Q: What does r2SCAN give for PbPd2Lu in No. 194?
A: The total spin moment per formula unit is 0.00 μB.

Q: What does HSE06 give for SrGe8 in P-3m1?
A: The magnetic moment is 0.00 μB per formula unit.